SrCaZnF6 (P-31c) was studied in DFT (r2SCAN), where its B0 equals 65 GPa. Within r2SCAN+rVV10 with HSE06 band edges, N on Se's site in Hg4BeSe5 (I-4) (site 8g at 0.08 0.82 0.79) (remark: further charges may be stable) is found to have a (+1/-1) level relative to the valence band maximum of 0.06 eV and a (+1/-1) level's depth below the conduction band minimum of 0.56 eV. Ti12CO3N2 (Cmm2) (at 5 GPa) was studied in DFT (r2SCAN), where its atomic volume equals 12 Å³ per atom. LaSc2In3 (P4/mmm) was studied in DFT (r2SCAN), where its R at λ = 450 nm equals 51 %, its R at λ = 550 nm equals 56 %, its R at λ = 633 nm equals 56 % and its R at λ = 650 nm equals 57 %. Within hybrid DFT (HSE06), Ba2F5 (Ibam) is found to have a computed energy gap for one spin direction of 9.57 eV. Within hybrid DFT (HSE06), Ca2NbN3 (C2/c) is found to have an atomic volume of 15 Å³ per atom. Within DFT (r2SCAN), La2PdCuSi2 (P-6m2) is found to have an average net Bader charge per La atom of 1.58 e, an average net Bader charge per Pd atom of -1.11 e, an average net Bader charge per Cu atom of -0.52 e and an average net Bader charge per Si atom of -0.77 e. Within optB88-vdW, Hf2Ag (I4/mmm) is found to have an electronic density of states near the Fermi level (within about 0.2 eV) of 0.426 states/eV per atom and a mean magnitude of the group velocity on the Fermi surface of 4.616 10⁵ m/s. The (001) surface plane of IrSbAs (P21/c) (14.7 Å film) was studied in DFT (LDA) (remark: doubtful: it includes the strain energy of another functional's geometry), where its E_surf equals 1.4 J/m2. The (010) surface of Ga3Al2P2Sb3 (Cm) (6.2 Å film) was studied in hybrid DFT (HSE06), where its surface ionization potential equals 5.4 eV. RbPdCr2O8 (P-3) was studied in DFT (r2SCAN), where its hole effective mass in the ab plane equals 3.7 m_0. Within r2SCAN + SOC, positive charge carriers (holes) in YOF (P21/c) is found to have a Seebeck coefficient S at T = 300 K and doping concentration 1e+18 cm⁻³ of 775 μV K⁻¹, a Seebeck coefficient S at T = 300 K and doping concentration 1e+19 cm⁻³ of 577 μV K⁻¹, a Seebeck coefficient S at T = 300 K and doping concentration 1e+20 cm⁻³ of 379 μV K⁻¹ and a Seebeck coefficient S at T = 300 K and doping concentration 1e+21 cm⁻³ of 186 μV K⁻¹. Within DFT (r2SCAN), YTaGa (P4/nmm) is found to have a gallium 4p occupation number per atom of 2.6 and a normalized first moment of the occupied Ga 4p projected density of states about EF of -1.87 eV. UMn2Sn2 (I4/mmm) was studied in DFT (r2SCAN) (remark: not the ground state), where its total magnetic moment per atom equals 2.2 μ_B/atom. Within HSE06 + SOC, Ca4Cu3Zn2P5 (P63/mmc) is found to have an undoped a-axis Seebeck coefficient at 300 K of 554 μV K⁻¹, an undoped a-axis Seebeck coefficient at 600 K of 302 μV K⁻¹ and an undoped a-axis Seebeck coefficient at 900 K of 205 μV K⁻¹. Within DFT (r2SCAN), spinel MgIn2O4 (Fd-3m) is found to have a shortest Mg–O bond length of 2.03 Å and a shortest In–O bond length of 2.18 Å.